crystal & theory & zone-center TO phonon frequency [1/cm] & lab value \\
\hline
rock-salt EuSe & PBE & 133 & zone-centre TO phonon 127 cm⁻¹ (face centered cubic) \\
rock-salt LiF & PET-MAD, harmonic, on a structure that the potential relaxed and DFT didn't & 306 & zone-centre TO phonon 305 cm⁻¹ (rock-salt, far-IR reflectance) \\